* Pd₁₅Mn₄Ti (P4/mmm): r²SCAN electronic DOS at the Fermi energy 0.68 per eV per atom
* RhMnAs₂ (Pmn2₁): r²SCAN electronic DOS at the Fermi energy 0.38 per eV per atom